Pb5SnSe6 (space group Amm2), sheet, 1 layer by r2SCAN+rVV10 => energy of cleavage 0.5 J m⁻²
Hf$_3$S$_2$SeTe$_3$ (space group R3), 2D slab, 1 ML by rVV10 => energy of cleavage 0.4 J m⁻²
InBi2Te4 (space group R-3m), sheet, 2 layers by r2SCAN+D3(BJ) => energy of cleavage 0.3 J m⁻²
GeO (germanium(II) oxide) (space group Imm2), 2D slab, 4-layer stack by rVV10 => energy of cleavage 0.2 J m⁻²
Hf$_2$TaS$_4$Se$_2$ (space group C2/m), 2D slab, 4-layer stack by r2SCAN+D3(BJ) => energy of cleavage 0.4 J m⁻²
Ga6Te5Se (space group Cm), sheet, 1 layer by MACE-MPA-0+D3(BJ) (machine-learned potential) => energy of cleavage 0.4 J m⁻²
GeTe (germanium monotelluride) (space group P3m1), 2D slab, 1 ML by r2SCAN+rVV10 => energy of cleavage 0.3 J m⁻²
TaMo$_3$S$_4$Se$_4$ (space group Pm), 2D slab, 1 ML by r2SCAN+D3(BJ) => energy of cleavage 0.5 J m⁻²
InClBr$_2$ (space group P1), 2D slab, 2-layer stack by r2SCAN+D3(BJ) => energy of cleavage 0.2 J m⁻²
NbFe$_2$Te$_3$ (niobium iron telluride) (space group P2$_1$/m), 2D slab, 1 ML by rVV10 => energy of cleavage 0.5 J m⁻²
VPt3S2Se6 (space group Pm), sheet, 1 layer by rVV10 => energy of cleavage 0.5 J m⁻²
Sn$_3$S$_3$Se$_2$Te (space group Cm), 2D slab, 2-layer stack by HSE06+D3 => energy of cleavage 0.2 J m⁻²
Nb$_2$TiSe$_6$ (niobium titanium selenide) (space group C2/m), 2D slab, 2-layer stack by rVV10 => energy of cleavage 0.5 J m⁻²